Simulation summary

Formula, Space group, Method, Phonon-limited resistivity at 77 K by Ziman's formula [μΩ cm]
HfNbC2, R-3m, "the Boltzmann equation for a metal (r²SCAN, scaled by Ziman's formula, with PBEsol's spin-orbit correction)", 2.20